Calculated properties

VTl3O4 in Imm2 by DFT-r2SCAN → hole Frohlich coupling 3.12, hole polaron binding 105 meV, hole polaron mass 2.0 m_e, mean longitudinal polar phonon 32 meV